CsZnScS3 [Cmcm]
functional: r2SCAN+rVV10
remark: with a line 91% as strong at 223 cm⁻¹
wavenumber of the most intense infrared absorption band: 201 cm⁻¹